First-principles data

## orthorhombic lanthanum indium silicide (La2InSi) (space group Amm2)
PBEsol results
unit cell volume: 225.4 Å³
number of formula units Z: 2

## orthorhombic sodium actinium selenide (NaAc3Se4) (space group Cmmm)
r2SCAN+rVV10 results
unit cell volume (16 atoms): 487.5 Å³
volume per atom: 30.47 Å³